Calculated properties

PBE+U gives monoclinic Rb2Fe3GeF12 (C2/m) (remark: another spin order may be lower) a magnetic moment of 4.00 μB/formula unit.

r2SCAN+rVV10 predicts that Mo5P3 (Pmmn) has a net moment per formula unit of 0.00 μB.

HSE06 gives rhombohedral Li2Ta4O11 (R-3c) a magnetic moment of 0.00 μB/formula unit.

r2SCAN predicts that orthorhombic Ba5SrCa2 (Pmc21) has a M_tot of 0.02 μB per formula unit.